Computed values

Within r2SCAN, BeCd3S4 in I-42m, No. 121 is found to have an average on-site IFC (Cd) of 98 N/m, an average on-site IFC (Be) of 112 N/m and an average on-site IFC (S) of 138 N/m.